{"formula": "FrTl2F7", "sg": "#65", "xc": "r²SCAN", "unit cell volume [Å³]": 353.4, "number of formula units Z": 2}